Calculated properties

We ran r2SCAN on V2Pt3 (I4/mmm) and found that its V spin moment magnitude (with SOC) is 0.98 Bohr magnetons. When Mg5NpN5 (C2/m) is calculated with r2SCAN, the Np spin moment magnitude (with SOC) is 1.07 Bohr magnetons. When AuV2O6 (P-1) is calculated with r2SCAN+U, the Au spin moment magnitude (with SOC) is 0.35 Bohr magnetons. We ran r2SCAN on Sr2AgNpS5 (Cmc21) and found that its Np spin moment magnitude (with SOC) is 2.24 Bohr magnetons. When MnPaPu2O8 (Cmm2) is calculated with r2SCAN+U, the Mn spin moment magnitude (with SOC) is 4.25 Bohr magnetons and the net spin magnetic moment including spin–orbit interaction is 11.68 μB per formula unit. When FePtCu2 (I4/mmm) is calculated with r2SCAN, the Fe spin moment magnitude (with SOC) is 3.26 Bohr magnetons, the Pt spin moment magnitude (with SOC) is 0.27 Bohr magnetons and the net spin magnetic moment including spin–orbit interaction is 3.54 μB per formula unit. We ran r2SCAN+U on CoSb2O6 (P-31m) and found that its Co spin moment magnitude (with SOC) is 2.68 Bohr magnetons. We ran r2SCAN on Fe2TaGa (Fm-3m) and found that its Fe spin moment magnitude (with SOC) is 1.98 Bohr magnetons. We ran r2SCAN+rVV10 on Cs2La2PaSe6 (C2/m) and found that its Pa spin moment magnitude (with SOC) is 0.87 Bohr magnetons and its net spin magnetic moment including spin–orbit interaction is 0.93 μB per formula unit.